Simulation summary

When monoclinic LaBi₃Te₆ (P2₁/m, no. 11) is calculated with r2SCAN+rVV10, the calculated band-gap energy is 0.9 eV.